First-principles data

formula; symmetry; method; intrinsic (phonon-limited) resistivity ρ_e-ph at T = 300 K with spin-orbit coupling (SOC) [micro-ohm cm]; conduction-electron mean free path at 300 K with spin-orbit effects included [nm]
hexagonal TaBeB; P6̄m2; phonons alone in PBEsol, at 300 K, with spin-orbit coupling; 11.36; 78.0